Computed values

When Al$_{3}$Cu$_{7}$Y$_{2}$ (space group P2/m) is calculated with DFT (r2SCAN), the resistivity × MFP, worst axis is 16.9 ×10⁻¹⁶ Ω m².
When Mg8InGa2 (space group C2/m) is calculated with DFT (r2SCAN), the resistivity × MFP, worst axis is 15.8 ×10⁻¹⁶ Ω m².